Simulation summary

With DFT (PBEsol), we obtain for Ni5Si2 (nickel silicide) (space group Cccm) a cell volume V of 301.8 Å³ and a number of atoms in the cell of 28.
With DFT (r2SCAN), we obtain for Mg2Ti2WN5 (magnesium titanium tungsten nitride) (space group P63/mmc) a conventional cell volume (20 atoms) of 193.0 Å³.
Calculations on Cd6 S7 Se2 Te1 Zn4 (space group Pm) with DFT (PBEsol) yield a volume of the conventional unit cell of 479.0 Å³ and a number of formula units Z of 1.
With DFT (r2SCAN), we obtain for Mn3Al intermetallic (space group I4/mmm) a unit cell volume (Z = 2) of 107.2 Å³.
Calculations on Cs3RbPt2Cl12 (cesium rubidium platinum chloride) (space group P-4m2) with DFT (PBE) yield a volume of the unit cell (18 atoms) of 580.4 Å³ and a volume per atom of 32.24 Å³.
Calculations on CsLaS2 (space group R-3m) with DFT (r2SCAN) yield a conventional cell volume (hexagonal axes, 12 atoms) of 394.5 Å³.
With DFT (r2SCAN), we obtain for Hf2Ti2P5 (hafnium titanium phosphide) (space group C2/m) a cell volume V of 327.6 Å³, a number of formula units Z of 2 and a volume per atom of 18.20 Å³.
Calculations on K3SbS4 (space group Cmc21) with SCAN yield a cell volume V (Z = 4) of 928.6 Å³.
With r2SCAN+rVV10, we obtain for NbCo3P2 (niobium cobalt phosphide) (space group Pmmn) a unit cell volume (36 atoms) of 417.6 Å³.
With DFT (PBEsol), we obtain for VAu4 (space group Fmmm) a unit cell volume (Z = 4) of 323.6 Å³.
With DFT (PBEsol), we obtain for BaLaO (barium lanthanum oxide) (space group P4/nmm) a unit cell volume (6 atoms) of 219.7 Å³ and a volume per atom of 36.62 Å³.
With DFT (r2SCAN), we obtain for Lu2O2HF (space group R3m) a unit-cell volume (hexagonal axes) of 217.9 Å³ and a number of atoms in the cell of 18.
Calculations on Au2B2Se3S (space group C2) with DFT (r2SCAN) yield a unit cell volume of 289.9 Å³, a number of atoms in the cell of 16 and a volume per atom of 18.12 Å³.
With DFT (r2SCAN), we obtain for Cr6RuIr5 (space group Immm) a cell volume V of 325.9 Å³, a number of atoms in the cell of 24 and a volume per atom of 13.58 Å³.
With hybrid DFT (HSE06), we obtain for Ba1 Mo1 O6 Sr1 Zn1 (space group F-43m) a conventional cell volume (40 atoms) of 514.5 Å³.
With DFT (r2SCAN), we obtain for SrBe2As2 (strontium beryllium arsenide) (space group P-3m1) a volume of the conventional unit cell of 95.70 Å³ and a number of atoms in the cell of 5.
Calculations on NaZnBi6 intermetallic (space group R3m) with r2SCAN+rVV10 yield a unit cell volume (hexagonal axes, 48 atoms) of 1548 Å³ and a volume per atom of 32.26 Å³.
Calculations on Zn3Al3Ga2 intermetallic (space group R-3m) with DFT (PBEsol) yield a cell volume (hexagonal axes) of 378.4 Å³, a number of atoms in the cell of 24 and a volume per atom of 15.77 Å³.
Calculations on BaCa3SbTe2Cl (space group Immm) with DFT (PBEsol) yield a unit cell volume of 528.8 Å³ and a number of atoms in the cell of 16.
Calculations on Fe2Si (iron silicide) (space group P-3m1) with DFT (r2SCAN) yield a unit cell volume of 66.42 Å³, a number of atoms in the cell of 6 and a volume per atom of 11.07 Å³.
Calculations on Cu3B7O13 (space group F-43c) with r2SCAN+U yield a unit cell volume (Z = 8) of 1733 Å³.
Calculations on B1 H2 O5 V1 (space group P-1) with DFT (r2SCAN) yield a volume of the conventional unit cell of 165.1 Å³ and a number of atoms in the cell of 18.
With DFT (r2SCAN), we obtain for PdCo2Sn4 intermetallic (space group P-1) a volume of the conventional unit cell of 129.7 Å³ and a number of atoms in the cell of 7.
With r2SCAN+D4, we obtain for GeO (space group Pca21) a unit cell volume of 127.4 Å³ and a number of atoms in the cell of 8.